Q: What does r2SCAN give for NaRu4O8 (I4/m)?
A: The unit cell volume (26 atoms) is 272.7 Å³.